Simulation summary

Q: What does r2SCAN give for CuAg2Zn4 (C2/m)?
A: The R at λ = 450 nm is 72 %, the R at λ = 550 nm is 80 %, the R at λ = 633 nm is 81 % and the R at λ = 650 nm is 81 %.

Q: What does r²SCAN+rVV10 give for hexagonal Eu4OBr6 (P6_3mc, hexagonal) (at 300 K)?
A: The κ_L is 0.65 W/mK, the isotope-pure lattice thermal conductivity (LTC) is 0.65 W/mK, the κ_lat (grain size 100 nm) is 0.55 W/mK, the thermal diffusivity due to phonons is 0.45 mm²/s, the volumetric heat capacity at constant volume is 1.44 MJ/(m³ K) and the heat-capacity-weighted anharmonic linewidth-to-frequency ratio in percent is 3.4.

Task: estimate the r²SCAN+U result for monoclinic GaMoO3 (C2/c, monoclinic).
Answer: minimum Ga–O interatomic distance 1.82 angstrom and minimum Mo–O interatomic distance 2.06 angstrom

Q: What does HSE06 with spin–orbit coupling give for holes in rhombohedral Bi2MgTe4 (R-3m, rhombohedral)?
A: The peak τ-scaled power factor σS²/τ at room temperature is 14 ×10¹⁰ W/(m K² s).